Calculated properties

Calculations on Sc2SeS2 (011) (#71) with r²SCAN+rVV10 yield a surface ionisation energy of 6.2 eV. With r²SCAN+rVV10, we obtain for PbS (011) (#62) (terminated by Pb over S, from the bulk band edges) a surface ionisation energy of 4.8 eV. In experiments on PbS (Fm-3m), the surface ionisation energy is 5 eV (photoemission threshold). Calculations on a neutral Te vacancy defect (Vac_Te) in a sheet of WSTe (periodic cell with 48 atoms) with DFT-PBEsol (remark: doubtful) yield an ionisation energy of 5.8 eV. Calculations on PbSnS2 (10-10) (#164) (11.9-Å-thick slab) with HISS (remark: doubtful: the cells may differ in a second way, such as a distortion that only some of them made, so their differences needn't come from the stated change) yield a surface ionisation energy of 5.3 eV.